IrPtGeSi₃ [Cm] by r²SCAN+rVV10 -> unit cell volume (12 atoms) 191.6 Å³, volume per atom 15.97 Å³
LiYTeS [R3m] by hybrid DFT (HSE06) -> unit cell volume (hexagonal axes, Z = 3) 290.6 Å³
hexagonal germanium dioxide by MACE-MPA-0 (machine-learned potential) -> unit-cell volume 129.3 Å³, number of formula units Z 3
SnAg₃ [P6₃/mmc] by MACE-MPA-0 (machine-learned potential) -> unit-cell volume 156.2 Å³, number of formula units Z 2
Mn₅ON₄ [Immm] by DFT (r2SCAN) -> cell volume (20 atoms) 189.8 Å³
ordered Mg₀.₂₅Cd₀.₇₅Te [P4̄3m] by DFT (r2SCAN) -> unit cell volume 279.0 Å³, number of atoms in the cell 8
ternary skutterudite Rh2Ge3Se3 [R-3] by DFT (r2SCAN) -> cell volume (hexagonal axes, Z = 12) 1901 Å³, volume per atom 19.80 Å³
rutile molybdenum dioxide by DFT (LDA) -> cell volume (6 atoms) 62.75 Å³
Al₂PtNi [Fm3̄m] by DFT (LDA) -> unit cell volume 205.0 Å³, number of atoms in the cell 16, volume per atom 12.81 Å³
ordered Sn₁.₅Ge₃.₅Pb [Cm] by DFT (PBEsol) -> volume of the unit cell (24 atoms) 681.2 Å³, volume per atom 28.38 Å³
ZnTlSbF₆ [P3] by DFT (r2SCAN) -> unit cell volume 155.1 Å³, number of formula units Z 1, volume per atom 17.23 Å³
Cd₂SPo [I4̄2d] by hybrid DFT (HSE06) -> cell volume 500.8 Å³, number of atoms in the cell 16
Ca3LaSi8 [P-4m2] by PET-OMat-S (machine-learned potential) -> unit-cell volume (Z = 1) 254.3 Å³
Nb₂SrBaO₆ [P4/mmm] by DFT (r2SCAN) -> volume of the unit cell 134.6 Å³, number of formula units Z 1
Ga₄TeSeS₂ [P3m1] by PBE+D3(BJ) -> cell volume V 193.0 Å³, number of atoms in the cell 8, volume per atom 24.12 Å³
TaHf₇KC₂N₈ [Pm] by DFT (r2SCAN) -> unit cell volume 263.0 Å³, number of formula units Z 1, volume per atom 13.84 Å³
fluorite-type strontium chloride by DFT (PBEsol) (remark: doubtful: two programs disagree under PBEsol) -> unit cell volume (Z = 4) 329.7 Å³
Ag₁₃Te [Cmcm] by r²SCAN+rVV10 -> volume of the conventional unit cell (56 atoms) 1001 Å³, volume per atom 17.88 Å³
Ga₂Pb₃O₆ [I4/mmm] by DFT (PBEsol) -> unit cell volume 307.5 Å³, number of formula units Z 2
NiAuMn [I4mm] by PET-OMat-S (machine-learned potential) (remark: not the ground state) -> cell volume V (6 atoms) 84.76 Å³
Si3GeN4O2 [P1] by DFT (PBEsol) -> unit cell volume 124.1 Å³, number of formula units Z 1
ordered ZnS₀.₅Se₀.₅ [P6₃mc] by DFT (PBE) -> cell volume V 174.9 Å³, number of atoms in the cell 8
Pu₃AlTl₂O₁₂ [C2/m] by DFT (r2SCAN) -> cell volume 595.8 Å³, number of atoms in the cell 36, volume per atom 16.55 Å³
chalcopyrite SnBeAs₂ by PET-OMAD-S+D3(BJ) (machine-learned potential) -> cell volume (16 atoms) 338.7 Å³, volume per atom 21.17 Å³
MoIr3Al2 [P4/mmm] by PET-OMAD-S (machine-learned potential) -> unit-cell volume 82.64 Å³, number of atoms in the cell 6
NbLiN₂ [P2₁/m] by r²SCAN+rVV10 -> conventional cell volume 83.12 Å³, number of formula units Z 2, volume per atom 10.39 Å³
m-lanthanum niobate by DFT (r2SCAN) -> cell volume V (24 atoms) 335.8 Å³
KGaSe2 [I4/mcm] by r²SCAN+rVV10 -> volume of the conventional unit cell (Z = 4) 409.1 Å³
RhSn [P213] by PET-MAD-S 1.6 (machine-learned potential) -> unit cell volume 136.5 Å³, number of formula units Z 4
CrTa7Nb8S8 [P4mm] by r²SCAN+rVV10 -> volume of the conventional unit cell 401.8 Å³, number of atoms in the cell 24
Al₂HgSeTe₃ [P1] by PET-OMat-S (machine-learned potential) -> unit cell volume (Z = 1) 224.7 Å³
rutile-type tantalum dioxide by SevenNet-l3i5 (machine-learned potential) -> volume of the unit cell (6 atoms) 72.07 Å³